Computed values

| formula | space group | system | method | remark | energy of formation [eV per atom] |
|---|---|---|---|---|---|
| Ba2CaH2O2 | I4/mmm | - | DFT-HSE06 | - | -1.78 |
| Ca2BiSb2 | P4/mbm | - | r2SCAN+rVV10 | - | -0.79 |
| Hg2SbAs2P | P21 | - | DFT-r2SCAN | - | 0.06 |
| Ca3NiAl3Si2 | P-62m | - | DFT-HSE06 | doubtful: it includes the strain energy of another functional's geometry | -0.45 |
| Ga5P2AsSb2 | Imm2 | - | DFT-PBEsol | - | -0.22 |
| Tb0.5Al0.5B2 | P6/mmm | random alloy | DFT-r2SCAN | The cell didn't keep the structure that is given, since its atoms moved up to 1.0 Å from their sites, so its values are those of a distorted form | -0.28 |
| SrPdAs | P-6m2 | - | DFT-r2SCAN | - | -1.08 |
| Ti3Fe4 | I4/mmm | - | MACE-MPA-0 (machine-learned potential) | - | -0.15 |